* Pd6AgBi (P4/mmm, no. 123): r²SCAN unit-cell volume (Z = 1) 130.5 Å³, volume per atom 16.31 Å³
* MgZn4S5 (R3m): PBE unit-cell volume (hexagonal axes, 30 atoms) 622.2 Å³